First-principles data

T′-phase neodymium cuprate
functional: r²SCAN+rVV10
remark: 4f moments left out
net magnetic moment: 0.00 μB per formula unit

ReFe3Ge8 (C222)
functional: optB88-vdW
remark: another spin order may be lower
net magnetic moment: 3.85 μB per formula unit

Cu2TaO3 (P-31m)
functional: r2SCAN
magnetic moment per formula unit: 0.00 μB

MnVFe16Pd6 (Fmmm)
functional: PBEsol
remark: doubtful; another spin order may be lower
total magnetic moment: 44.29 μB per formula unit

ScNbN2 (P63/mmc)
functional: HSEsol
net moment: 0.00 μB/formula unit

Y2FeNi3P4 (P-4m2)
functional: r2SCAN
magnetic moment: 0.00 μB/formula unit

PbGe24Si11O72 (P222)
functional: r2SCAN
magnetic moment: 0.00 μB per formula unit

YMnSi (P4/nmm)
functional: r²SCAN+rVV10
net magnetic moment: 0.00 μB/formula unit